Computed values

r2SCAN gives La5NiZn4 (space group P4/mmm) a plasma frequency ωp of 4.00 eV, a √⟨v_F²⟩ of 4.38 ×10⁵ m/s, a product of resistivity and mean free path of 14.9 ×10⁻¹⁶ Ω m², a lowest free-carrier plasma energy of 3.51 eV, a largest principal value of ωp of 4.23 eV and a ρλ product along the best axis of 13.1 ×10⁻¹⁶ Ω m².